Computed values

orthorhombic Fe3Mn (Cmmm, orthorhombic) by RPBE (remark: another spin order may be lower) => total spin moment per formula unit 7.41 μB
tetragonal MnTlCs2Br3Cl3 (I4/mmm, tetragonal) by r2SCAN+rVV10 => total magnetic moment 0.00 μB/formula unit
orthorhombic SnB4S7 (Pmn2_1, orthorhombic) by r2SCAN+rVV10 => magnetic moment per formula unit 0.00 μB
rhombohedral Sn2Fe3S2 (R-3m, rhombohedral) by r²SCAN => total magnetic moment per formula unit 7.37 μB
orthorhombic Ta2MgO6 (Pbcn, orthorhombic) by r²SCAN => net moment 0.00 μB per formula unit
KPt3AlO8 (R-3m) by r²SCAN => total magnetic moment 0.00 μB/formula unit
hexagonal Sn3V2Zr3N (P6_3/mcm, hexagonal) by r²SCAN => magnetic moment 0.00 μB/formula unit
hexagonal RbCsS (P6_3/mmc, hexagonal) by HSEsol => net magnetic moment 0.00 μB/formula unit